Computed values

ordered ZnAs1.25P0.75 [P1] was studied in DFT-HSE06, where its median optical excitation energy equals 4.895 eV. Within TASK, selenious anhydride [Pmc2_1] ((100) plane strained biaxially by +1.5%) is found to have a median optical excitation energy of 8.245 eV. Within DFT (LDA), Zr2N2Te [Immm] ((001) plane strained biaxially by +3%) is found to have a median optical excitation energy of 3.554 eV, an elastic strain energy of 24.65 meV atom⁻¹ and a ⟨σ∥⟩ (tension positive) of 7.023 GPa. Within DFT-PBEsol, ScSiO [R-3m] (in the unit cell of YSiO) is found to have a median optical excitation energy of 2.928 eV.